Calculated properties

Task: estimate the PBEsol result for Gd2Ni8PbGe (Immm).
Answer: volume of the unit cell (Z = 2) 348.1 Å³ and volume per atom 14.50 Å³

Q: What does SevenNet-l3i5 (machine-learned potential) give for trigonal U₃O₈ (P3̄1m, #162)?
A: The volume of the unit cell (11 atoms) is 151.9 Å³.

Q: What does r²SCAN give for hexagonal Co₂Lu₂I (P6̄m2, #187)?
A: The volume of the unit cell (Z = 1) is 111.9 Å³.

Task: estimate the r²SCAN result for Mg8Sr3Er (P-4m2).
Answer: volume of the unit cell (12 atoms) 358.6 Å³

Task: estimate the PBEsol result for hexagonal WMnP₂ (P6₃/mmc, #194).
Answer: volume of the unit cell (Z = 2) 105.3 Å³

Task: estimate the HSE06 result for triclinic Ag₂SrSiO₃Se (P1, #1) (remark: doubtful).
Answer: volume of the unit cell 139.4 Å³ and number of atoms in the cell 8

Q: What does r²SCAN give for orthorhombic TaTiB₃ (Cmcm, #63)?
A: The volume of the unit cell (Z = 4) is 192.5 Å³ and the volume per atom is 9.623 Å³.

Task: estimate the PBEsol result for monoclinic Bi₄Mg₂CaSrCs₄ (C2, #5).
Answer: volume of the unit cell 999.8 Å³ and number of formula units Z 2

Task: estimate the r²SCAN result for tetragonal ZrSiSe (P4/nmm, #129).
Answer: volume of the unit cell (Z = 2) 112.7 Å³

Task: estimate the r²SCAN result for cubic WBa₃Se₆ (Fm3̄m, #225).
Answer: volume of the unit cell (40 atoms) 1319 Å³

Q: What does PBE give for rhombohedral HgCdSeTe (R3m, #160)?
A: The volume of the unit cell (hexagonal axes, 12 atoms) is 400.0 Å³.

Task: estimate the r2SCAN+SOC result for Ta2Li (P21/m).
Answer: volume of the unit cell 107.6 Å³, number of formula units Z 2 and volume per atom 17.94 Å³

Q: What does r²SCAN give for monoclinic SO₃ (Cc, #9)?
A: The volume of the unit cell (Z = 4) is 222.6 Å³.

Task: estimate the r²SCAN result for cubic Cu₆AsPO₈ (P23, #195).
Answer: volume of the unit cell 177.5 Å³ and number of formula units Z 1

Q: What does PET-OMAD-S (machine-learned potential) give for rhombohedral ordered In₀.₇₅Ga₀.₂₅As (R3m, #160)?
A: The volume of the unit cell (hexagonal axes, 24 atoms) is 645.7 Å³.

Q: What does PBE give for tetragonal TaTe₄ (P4/mcc, #124)?
A: The volume of the unit cell (Z = 2) is 302.5 Å³.

Task: estimate the r²SCAN result for monoclinic Fe₃NiLi₄O₈ (C2, #5).
Answer: volume of the unit cell (32 atoms) 279.4 Å³

Q: What does vdW-DF-cx give for monoclinic Ti₃Zr₂HfH₆ (Pm, #6)?
A: The volume of the unit cell (12 atoms) is 135.0 Å³.

Task: estimate the HSE06 result for monoclinic AlGa₃N₃Sb (Cm, #8).
Answer: volume of the unit cell (16 atoms) 231.6 Å³ and volume per atom 14.47 Å³

Task: estimate the PET-MAD-S 1.6 (machine-learned potential) result for hexagonal AgK₃F₄ (P6₃/mmc, #194).
Answer: volume of the unit cell (Z = 2) 281.2 Å³

Q: What does PBEsol give for Ru6Rh4CuNi (P3m1)?
A: The volume of the unit cell is 157.1 Å³, the number of formula units Z is 1 and the volume per atom is 13.09 Å³.

Task: estimate the PBEsol result for CsCl-type TlBr (Pm-3m).
Answer: volume of the unit cell (Z = 1) 60.95 Å³ and volume per atom 30.48 Å³

Task: estimate the PBE result for tetragonal ZrHf₂C₂N (I4mm, #107).
Answer: volume of the unit cell 149.1 Å³ and number of formula units Z 2

Task: estimate the HISS+SOC result for orthorhombic WVB₄ (Pmmm, #47).
Answer: volume of the unit cell 48.38 Å³ and number of formula units Z 1